{"formula": "ZrSnO4", "sg": "I-4m2", "case": "+0.8% biaxial strain in the (001) plane", "xc": "PET-OMat-S (machine-learned potential)", "lowest optical phonon frequency at Γ (imaginary shown as negative) [cm⁻¹]": 134.1, "average lattice thermal conductivity at 300 K [W m⁻¹ K⁻¹]": 15.73, "lattice thermal conductivity perpendicular to the c axis at 300 K [W m⁻¹ K⁻¹]": 18.66, "phonon thermal conductivity along the c-axis at 300 K [W m⁻¹ K⁻¹]": 9.860, "direction-averaged lattice contribution to the thermal conductivity at 300 K with every element isotopically pure [W m⁻¹ K⁻¹]": 15.97}
{"formula": "PbTi₂", "sg": "Cmcm", "xc": "PET-MAD-S 1.6 (machine-learned potential)", "remark": "doubtful: it relaxed to a cell whose proportions differ from the given one's by over 8%", "lowest optical phonon frequency at Γ (imaginary shown as negative) [cm⁻¹]": 81.06}
{"formula": "Hf₄CN₃", "sg": "Pmmm", "xc": "HISS", "lowest optical phonon frequency at Γ (imaginary shown as negative) [cm⁻¹]": 112.6}
{"formula": "CrTaC", "sg": "P3m1", "xc": "DFT-PBEsol", "lowest optical phonon frequency at Γ (imaginary shown as negative) [cm⁻¹]": 202.4}
{"formula": "AlAu₃", "sg": "Imm2", "xc": "DFT-PBEsol", "lowest optical phonon frequency at Γ (imaginary shown as negative) [cm⁻¹]": 43.71}
{"formula": "Al4BN5", "sg": "R3m", "xc": "SevenNet-0 (machine-learned potential)", "lowest optical phonon frequency at Γ (imaginary shown as negative) [cm⁻¹]": 113.8}
{"formula": "GaInPSb", "sg": "P3m1", "case": "+4.5% shear strain between [0001] and [1-100]", "xc": "MACE-MPA-0 (machine-learned potential)", "lowest optical phonon frequency at Γ (imaginary shown as negative) [cm⁻¹]": 50.40}